First-principles data

K2TaNbO6 (space group #160) by PBE → unit cell volume (hexagonal axes, 30 atoms) 395.3 Å³
Y2CaSe4 (space group #227) by LDA → unit cell volume (Z = 8) 1623 Å³, volume per atom 28.98 Å³
MgPbSSe (space group #12) by PBEsol → unit cell volume (Z = 4) 366.0 Å³
Fe2Cr3O12 (space group #14) by CHGNet 0.3.0 (machine-learned potential) (remark: not the ground state) → unit cell volume (Z = 4) 1071 Å³